Simulation summary

crystal & space group & method & vibrational free energy (50 K) [meV/atom] & vibrational free energy (100 K) [meV/atom] & vibrational free energy (200 K) [meV/atom] & vibrational free energy (298 K) [meV/atom] & vibrational free energy (600 K) [meV/atom] & vibrational free energy (1000 K) [meV/atom] \\
\hline
Rb2PtAs2 & Cmcm & r2SCAN+rVV10 & 18 & 9 & -22 & -66 & -243 & -537 \\
cubic Nb$_6$AlTe & No. 200 & r2SCAN meta-GGA & 31 & 28 & 11 & -18 & -148 & -380 \\
CoIrF6 & R-3 & r2SCAN+U & 55 & 53 & 41 & 21 & -79 & -268 \\
cubic Li$_9$NS$_3$ & No. 221 & r2SCAN meta-GGA & 61 & 60 & 53 & 38 & -46 & -214 \\
orthorhombic BaNi$_2$P$_4$ & No. 71 & r2SCAN meta-GGA & 44 & 42 & 28 & 5 & -106 & -311 \\
monoclinic GaAl$_2$As$_3$ & No. 9 & r2SCAN meta-GGA & 41 & 38 & 23 & -2 & -120 & -334 \\
orthorhombic CsBe$_4$(BO$_3$)$_3$ & No. 62 & r2SCAN meta-GGA & 115 & 114 & 109 & 99 & 41 & -84 \\
RbSm2Ag3Se5 & Cmcm & r2SCAN+rVV10 & 19 & 12 & -17 & -57 & -224 & -507 \\
KUO3I & P21/m & r2SCAN meta-GGA & 45 & 40 & 20 & -10 & -141 & -372 \\
Sr3FeRhO6 & R-3c & r2SCAN+U & 56 & 54 & 43 & 25 & -71 & -255 \\
C12H18BaN8O10 & C2 & r2SCAN+rVV10 & 199 & 198 & 191 & 181 & 130 & 24 \\
hexagonal Sc$_2$(TeO$_3$)$_3$ & No. 176 & r2SCAN meta-GGA & 64 & 62 & 50 & 30 & -67 & -250 \\
tetragonal BiOI & - & r2SCAN+rVV10 & 31 & 25 & 1 & -34 & -182 & -437 \\
B2 TiCo & Pm-3m & r2SCAN meta-GGA & 39 & 37 & 24 & 1 & -112 & -321 \\
hexagonal Na$_2$ReO$_3$ & No. 193 & r2SCAN meta-GGA & 58 & 56 & 45 & 25 & -74 & -261 \\
hexagonal CsNiCl$_3$ & No. 194 & r2SCAN+U+rVV10 & 27 & 21 & -2 & -36 & -183 & -439 \\
Ta2FePtSn2 & I-42d & r2SCAN meta-GGA & 31 & 27 & 9 & -21 & -154 & -390 \\
monoclinic Ag$_2$CdSiTeS$_3$ & No. 8 & r2SCAN meta-GGA & 32 & 26 & 2 & -32 & -179 & -433 \\
triclinic NbS$_2$Br$_2$ & No. 2 & r2SCAN+rVV10 & 39 & 35 & 18 & -10 & -136 & -360 \\
monoclinic ZnSnO$_2$ & No. 12 & r2SCAN meta-GGA & 50 & 47 & 32 & 8 & -103 & -307 \\
SrHf4(PO4)6 & R-3 & r2SCAN meta-GGA & 90 & 88 & 79 & 63 & -16 & -173 \\
CrSBr & Pmmn & r2SCAN+rVV10 & 39 & 36 & 20 & -6 & -127 & -346 \\
Sr2Bi2O2Te3 & C2/m & r2SCAN+rVV10 & 27 & 20 & -6 & -43 & -198 & -464 \\
CeMn(AsO4)2 & I-4m2 & r2SCAN+U & 68 & 66 & 55 & 37 & -55 & -231 \\